| formula | space group | case | functional | longest distance from P to its first shell of neighbours [Å] | change in volume [%] |
|---|---|---|---|---|---|
| CdP2 | Pna21 | at 2 GPa | HSE06 | 2.185 | -2.966 |